Within r2SCAN, V4NiPt5 in P4/mmm is found to have a D(E_F) of 0.76 per eV per atom.
Within r2SCAN, Y2ScMgO in P4/mmm is found to have an average partial charge on yttrium by Bader partitioning of 0.96 e, an average partial charge on scandium by Bader partitioning of -0.07 e, an average partial charge on magnesium by Bader partitioning of -0.23 e and an average partial charge on oxygen by Bader partitioning of -1.61 e.
CuRhS2 in R-3m was studied in r2SCAN + spin-orbit coupling (remark: The undoped crystal's own electrons and holes change the coefficient by 10 μV/K or more up to 10¹⁸ per cm³ at 600 K and up to 10¹⁹ at 900 K, and the second set's often at heavier doping and lower temperature too. Those values, of which some even have their sign reversed, hang on the gap, and on giving electrons and holes the same relaxation time. r2SCAN usually makes a gap too narrow. HSE06 gives these bands a gap of 1.65 eV), where its intrinsic carrier density at 600 K equals 5.9e+16 cm^-3 and its intrinsic carrier density at 900 K equals 1.8e+18 cm^-3.
TiPd6Cu2 in C2/m was studied in r2SCAN, where its closest Ti–Pd contact distance equals 2.54 Å and its closest Pd–Cu contact distance equals 2.64 Å.
Fr3IrF6 in C2/m was studied in r2SCAN, where its distance to the convex hull equals 11 meV/atom, its density equals 7.11 g/cm3 and its DFT+SOC formation energy equals -2.458 eV/atom.
The (201) surface of Hf4ZrC4 in C2/m was studied in r2SCAN, where its work function equals 3.4 eV.
Within r2SCAN+U, K3Sr2UO6 in C2/m is found to have a local magnetic moment on U of 0.91 Bohr magnetons.
Within r2SCAN, CaY2Zn4Si4 in Immm is found to have a C44 of 58.2 GPa, a C55 of 56.5 GPa and a C66 of 51.9 GPa.